First-principles data

crystal & space group & functional & Reuss bulk modulus at 300 K from a machine-learning interatomic potential [GPa] \\
\hline
MgAl2S4 & I-42m & PET-OMAD, Reuss's bound at 300 K (on a structure that the potential relaxed and DFT didn't) & 41 \\
orthorhombic Lu₂YPd₃As₃ & No. 38 & a learned potential, Reuss's bound at 300 K, on a structure that the potential relaxed and DFT didn't & 116.8 \\
Gd2Ni3B6 & Cmmm & a learned potential, Reuss's bound at 300 K, on a structure that the potential relaxed and DFT didn't & 176.5 \\
Pd7Ag4Ge6 & Im-3m & a learned potential, Reuss's bound at 300 K, on a structure that the potential relaxed and DFT didn't & 132.8 \\
monoclinic Li₂CoCrO₄ & No. 10 & a learned potential, Reuss's bound at 300 K, on a structure that the potential relaxed and DFT didn't & 139.2 \\
HfO & P-62m & PET-OMAD, Reuss's bound at 300 K (on a structure that the potential relaxed and DFT didn't) & 242 \\
tetragonal LuIrBC & No. 129 & a learned potential, Reuss's bound at 300 K, on a structure that the potential relaxed and DFT didn't & 200.5 \\
trigonal K₄Li₃As₇Te₇O₄₂ & No. 143 & a learned potential, Reuss's bound at 300 K, on a structure that the potential relaxed and DFT didn't & 26.7 \\
Hf2O & P-3m1 & PET-OMAD, Reuss's bound at 300 K (on a structure that the potential relaxed and DFT didn't) & 165 \\